Br on O's site in amorphous Si4O5N2 (mean over sites, Fermi level at the valence band's top, against solid Br2 and O2 molecules) was studied in r2SCAN meta-GGA (remark: the same calculation in HSE06 failed its lab check in oxides; a learned potential made the glass), where its formation energy (charge +1) equals 4.10 eV, its formation energy (charge 0) equals 6.14 eV and its formation energy (charge -1) equals 7.69 eV.
Within G₀W₀@r2SCAN, HgAs₂ (P-3m1) is found to have a calculated band gap by G0W0 of 0.98 eV.